DFT results

Pd2Co3Pt2Ni (space group I-4m2, #119) / DFT-PBEsol / unit-cell volume: 204.6 Å³ / number of atoms in the cell: 16 / volume per atom: 12.79 Å³
HfTe2 (hafnium(IV) telluride) (space group Fd-3m, #227) / DFT-r2SCAN / volume of the conventional unit cell: 1537 Å³ / number of formula units Z: 16
KBaLuH6 (space group P-6m2, #187) / r²SCAN+rVV10 / volume of the unit cell (9 atoms): 128.1 Å³ / volume per atom: 14.23 Å³
Cs2MoI3Br3 (space group P-3m1, #164) / PET-OMat-S (machine-learned potential) / volume of the unit cell (Z = 2): 766.1 Å³ / volume per atom: 42.56 Å³
HfZrMo3Cr (space group R3m, #160) / DFT (LDA) / unit cell volume (hexagonal axes): 297.7 Å³ / number of formula units Z: 3
Ga2Al2Sb3As (space group Fmm2) / PET-MAD-S 1.6 (machine-learned potential) / unit cell volume (32 atoms): 880.2 Å³
Li4AuCl5 (space group P2/c, #13) / r²SCANh / volume of the unit cell (20 atoms): 365.8 Å³
CaGa6 (space group P4/mmm, #123) / DFT-r2SCAN / unit cell volume: 138.8 Å³ / number of formula units Z: 1 / volume per atom: 19.83 Å³